Calculated properties

Hg2CdZn3O6 (Cm, #8) by PBEsol -> average distance from Cd to its 6 nearest neighbors 2.289 Å, average distance from Zn to its 6 nearest neighbors 2.160 Å